Computed values

SnAs3 (Pmm2) | PET-MAD-S 1.6 (machine-learned potential) | volume of the conventional unit cell (4 atoms) 92.86 Å³